We ran hybrid DFT (HSE06) on Ba$_{4}$FeRh$_{2}$O$_{9}$ [P321, #150] and found that its calculated band-gap energy is 1.41 eV.
When Cu2GaZn3 [P-4m2] is calculated with r²SCAN+rVV10, the electronic DOS in a window of about ±0.2 eV centered on the Fermi energy is 0.302 states/eV per atom.
We ran DFT (r2SCAN) on Ba$_{2}$CuTa$_{3}$O$_{10}$ [P4/mmm, #123] and found that its cell volume per atom is 15.9 Å^3/atom.
When CaCo2Si2N [I4/mmm] is calculated with DFT (r2SCAN) (remark: metallic, and in good metals electrons carry most of the heat), the B/G is 2.40, the longitudinal sound velocity v$_{L}$ is 7.16 km/s, the shear sound velocity is 3.70 km/s, the average sound velocity is 4.15 km/s, the T$_{Debye}$ is 518 K and the amorphous limit of the lattice thermal conductivity is 1.4 W/m·K.
When Ca3Rh3Zn8 [Immm] is calculated with DFT (r2SCAN), the reflectivity for light of wavelength 450 nm is 61 %, the reflectivity for light of wavelength 550 nm is 65 %, the reflectivity for light of wavelength 633 nm is 65 % and the reflectivity for light of wavelength 650 nm is 66 %.
We ran DFT-PBEsol on Hf$_{2}$MoRu [P4/mmm, #123] and found that its lowest ω$_{opt}$(Γ) (< 0 if imaginary) is 97.27 cm⁻¹, its 300 K lattice-scattering resistivity in the basal plane is 9.251 uOhm cm, its phonon-induced electrical resistivity in the c direction at room temperature is 10.29 uOhm cm, its dimensionless electron–phonon coupling λ$_{el}$-ph is 0.389 and its electron MFP at room temperature is 8.685 nm.
We ran DFT (r2SCAN) on Na$_{5}$Pr$_{4}$Si$_{4}$O$_{16}$F [I$\bar{4}$, #82] and found that its principal EFG component V$_{zz}$ at the Si site is 0.99 ×10²¹ V/m², its η$_{Q}$(Si) is 0.32, its principal EFG component V$_{zz}$ at the F site is -2.87 ×10²¹ V/m² and its η$_{Q}$(F) is 0.00.
We ran HSE06 + SOC on holes in scheelite-type YVO4 [I41/a] and found that its Seebeck coefficient α for a doping density of 1e+18/cm³ at 600 K is 815 μV K⁻¹, its Seebeck coefficient α for a doping density of 1e+19/cm³ at 600 K is 617 μV K⁻¹, its Seebeck coefficient α for a doping density of 1e+20/cm³ at 600 K is 419 μV K⁻¹ and its Seebeck coefficient α for a doping density of 1e+21/cm³ at 600 K is 226 μV K⁻¹.
When SrZn3As3 [P63/m] is calculated with r²SCAN+rVV10, the L* (CIELAB colour) is 52, the colour parameter a* is 1, the yellowness (b*) is -17 and the chroma C* is 17.
When Sr$_{3}$(AsO$_{4}$)$_{2}$ [R$\bar{3}$m, #166] is calculated with r²SCAN+rVV10, the K$_{0}$ is 97 GPa.
When MgRu$_{2}$RhIr$_{2}$ [P4mm, #99] is calculated with DFT (r2SCAN), the shear modulus is 143 GPa and the Young's modulus is 360 GPa.
When AuAg$_{2}$ [C2/m, #12] (-1.5% (001) biaxial strain) is calculated with DFT (r2SCAN), the cell volume per atom is 17.2 Å^3/atom.
We ran DFT (r2SCAN) on Zr3Cu4 [I4/mmm] and found that its interband part of Im ε(ω) at a photon energy of 3 eV is 13 and its interband part of Im ε(ω) at a photon energy of 5 eV is 9.8.
When CsSmZnTe$_{3}$ [Cmcm, #63] is calculated with r²SCAN+rVV10, the Zn quadrupolar coupling constant C$_{Q}$ (absolute value) is 8.48 MHz and the maximum zinc nuclear quadrupole resonance (NQR) frequency is 2.44 MHz.
We ran DFT (r2SCAN) on K$_{4}$NiP$_{2}$S$_{8}$ [P$\bar{1}$, #2] and found that its lowest ω$_{opt}$(Γ) (< 0 if imaginary) is 29.54 cm⁻¹.
When the LaYO$_{3}$(101) surface [Ibca, #73] (top layer YO$_{2}$, then O, from the bulk band edges) is calculated with DFT (r2SCAN), the surface EA is 0.49 eV.
We ran DFT (r2SCAN) on Hf2ON2 [I4/mmm] (at 300 K) and found that its κ$_{lat}$ (a axis) is 30 W/m·K, its κ$_{L}$ along b is 30 W/m·K and its lattice thermal conductivity along the c axis is 19 W/m·K.
We ran DFT (r2SCAN) on Rb3LaF7 [Cm] and found that its density of states at the Fermi energy is 0.23 per eV per atom.
When the La$_{3}$MnFeS$_{7}$(10$\bar{1}$0) surface [P6$_{3}$, #173] (top layer a half-occupied layer of Mn, then S) is calculated with DFT (r2SCAN), the scalar surface stress ½ Tr f (positive if tensile) is 0.1 N/m.
When K2Cu2ZrTe4 [C222] is calculated with r²SCAN+rVV10, the valence-band separation E$_{v1}$ − E$_{v2}$ is 0.59 eV.
We ran PET-OMat-S (machine-learned potential) on Rb2HfCl4Br2 [C2/m] and found that its cell volume per atom is 34.0 Å^3/atom.
We ran r²SCAN with HSE06 band edges on a vacant Zr site in ZrSi$_{2}$O$_{6}$ [C2/c, #15] (remark: further charges may be stable) and found that its zero-phonon line (ZPL) for hole capture at q = -3 is 3.57 eV.
We ran r²SCAN + SOC on conduction electrons in RhAs$_{3}$ [Im$\bar{3}$, #204] (remark: The undoped crystal's own electrons and holes change the coefficient by 10 μV/K or more up to 10²⁰ per cm³ at 300 K, up to 10²⁰ at 600 K and up to 10²⁰ at 900 K, and the second set's often at heavier doping and lower temperature too. Those values, of which some even have their sign reversed, hang on the gap, and on giving electrons and holes the same relaxation time. r2SCAN can close a real gap. HSE06 gives these bands a gap of 0.04 eV) and found that its highest power factor normalised by the relaxation time at room temperature is 25 ×10¹⁰ W/(m K² s), its highest power factor normalised by the relaxation time at 600 K is 41 ×10¹⁰ W/(m K² s) and its highest power factor normalised by the relaxation time at 900 K is 60 ×10¹⁰ W/(m K² s).
We ran r²SCAN with HSE06 band edges on an O-on-N substitution in Ba$_{2}$VN$_{3}$ [Cmce, #64] (at (0, 0.1, 0.37), Wyckoff 8f) (remark: further charges may be stable) and found that its number of unpaired electrons per defect of charge +1 is 0.00 and its number of unpaired electrons per defect of charge 0 is 1.